YZr intermetallic [Pbcm, #57], (100) surface by r2SCAN (remark: on (100), O next to Y, H to Y and Zr) -> energy of H2O's fragments side by side in r2SCAN -3.00 eV